{"formula": "Li2MgHfS4", "sg": "I-4m2", "xc": "r2SCAN meta-GGA", "net moment [μB/atom]": 0.00}
{"formula": "Ca2MnGe2", "sg": "Cmcm", "xc": "GGA-PBE", "net moment [μB/atom]": 0.00}
{"formula": "LiBiTi2O6", "sg": "R3", "xc": "HSE06 hybrid DFT", "net moment [μB/atom]": 0.00}
{"formula": "Hg3AlO2F6", "sg": "R-3m", "xc": "r2SCAN+rVV10", "net moment [μB/atom]": 0.00}
{"formula": "NaRu2P2", "sg": "I4/mmm", "xc": "r2SCAN+rVV10", "net moment [μB/atom]": 0.00}
{"formula": "Mn3SnC", "sg": "R-3m", "lab value": "Mn3SnC (perovskite, Pm-3m): saturation moment per atom 0.42 μB (ferromagnetic, per Mn atom)", "xc": "GGA-PBE", "net moment [μB/atom]": 0.00}
{"formula": "Li4CdP2", "sg": "P-4m2", "xc": "r2SCAN+rVV10", "net moment [μB/atom]": 0.00}
{"formula": "KAu2As", "sg": "R-3m", "xc": "HSEsol", "net moment [μB/atom]": 0.00}